Calculated properties

[r²SCAN+U+rVV10] monoclinic TiMn₂O₆ (C2/m): mean field temperature = 146 K, Curie Weiss temperature = 130 K, magnon bandwidth = 38 meV
[DFT-r2SCAN] orthorhombic ordered Zr₁.₅Ti₀.₅Sb (Immm): mean field temperature = 435 K, Curie Weiss temperature = -332 K, magnon bandwidth = 328 meV
[DFT-r2SCAN] orthorhombic cobalt(II) hydrogencyanamide (Pnnm): mean field temperature = 44 K, Curie Weiss temperature = 44 K, magnon bandwidth = 12 meV
[DFT-r2SCAN] tetragonal MnMg₃₀CuO₃₂ (P4/mmm): mean field temperature = 375 K, Curie Weiss temperature = -107 K, magnon bandwidth = 301 meV
[r²SCAN+U+rVV10] monoclinic CuKRbBr₄ (P2₁/m): mean field temperature = 205 K, Curie Weiss temperature = -202 K, magnon bandwidth = 107 meV, fastest magnon speed = 110 km/s
[r²SCAN+U+rVV10] VI2Br (Amm2): mean field temperature = 61 K, Curie Weiss temperature = 10 K, magnon bandwidth = 25 meV, fastest magnon speed = 8.2 km/s
[DFT-r2SCAN] hexagonal cobalt cyanamide (P6₃/mmc): mean field temperature = 462 K, fastest magnon speed = 42 km/s
[DFT-r2SCAN] monoclinic BaGeRuO₅ (C2/c): mean field temperature = 884 K, Curie Weiss temperature = -738 K, magnon bandwidth = 390 meV, fastest magnon speed = 220 km/s
[DFT-r2SCAN] orthorhombic Pt₃Ni₄Mo (Immm): mean field temperature = 351 K, Curie Weiss temperature = 351 K
[DFT-r2SCAN] hexagonal Ni₃Ti₂Si (P6₃/mmc): mean field temperature = 318 K, Curie Weiss temperature = 318 K, magnon bandwidth = 476 meV
[DFT-r2SCAN] tetragonal PtPd₂Rh (P4/mmm): mean field temperature = 915 K, Curie Weiss temperature = 825 K, magnon bandwidth = 947 meV
[r²SCAN+U] tetragonal MnCa₄O₅ (I4/m): mean field temperature = 40 K, Curie Weiss temperature = -41 K, magnon bandwidth = 4.2 meV, fastest magnon speed = 3.0 km/s, slowest magnon speed = 0.39 km/s